Computed values

| Crystal | Theory | Remark | Harmonic heat capacity at 500 K [kJ/(kg K)] | Harmonic heat capacity at 600 K [kJ/(kg K)] |
|---|---|---|---|---|
| melt-quenched amorphous Hf-Si-Al-O (cation ratio Hf:Si:Al = 59:30:11) | r²SCAN+rVV10 | a learned potential made the glass | 0.423 | 0.442 |